DFT results

Formula & Symmetry & Theory & Result \\
\hline
tetragonal Ga3MnY2Zn4 & P-4m2 & DFT-r2SCAN & unit cell volume 180.5 Å³; number of formula units Z 1; volume per atom 18.05 Å³ \\
CuMn$_{3}$Zn$_{4}$ & Im-3m & SevenNet-0 (machine-learned potential) & unit cell volume 218.8 Å³; number of formula units Z 2 \\
Au$_{2}$GeInLa$_{2}$ & P3m1 & PET-MAD-S 1.6 (machine-learned potential) & unit cell volume 151.1 Å³; number of formula units Z 1; volume per atom 25.19 Å³ \\
Ba$_{2}$HfO$_{10}$Si$_{2}$Zr & P-1 & vdW-DF & unit cell volume 231.7 Å³; number of formula units Z 1 \\
BiSF & P63mc & PET-MAD-S 1.6+D3(BJ) (machine-learned potential) & unit cell volume (6 atoms) 128.3 Å³; volume per atom 21.38 Å³ \\
O$_{24}$PtW$_{7}$ & P-1 & r2SCAN+U & unit cell volume (64 atoms) 824.3 Å³ \\
BiIn$_{2}$Ni$_{4}$SbTi$_{4}$ & I-4 & SOGGA11 & unit cell volume 448.1 Å³; number of atoms in the cell 24; volume per atom 18.67 Å³ \\
M-type LuO$_{4}$Ta & C2/c & DFT-PBE & unit cell volume (24 atoms) 292.3 Å³ \\
AgCo$_{4}$ZnZr$_{4}$ & C2/m & SOGGA & unit cell volume (Z = 2) 309.5 Å³ \\
AlN$_{2}$V$_{4}$Zn & P-6m2 & DFT-r2SCAN & unit cell volume 91.99 Å³; number of atoms in the cell 8; volume per atom 11.50 Å³ \\
AuCoS$_{2}$ & R-3m & PET-OMat-S (machine-learned potential) & unit cell volume (hexagonal axes) 205.0 Å³; number of atoms in the cell 12 \\
C$_{2}$Hf$_{3}$N$_{2}$Ta & R-3m & PET-OMat-S (machine-learned potential) & unit cell volume (hexagonal axes) 282.3 Å³; number of formula units Z 3; volume per atom 11.76 Å³ \\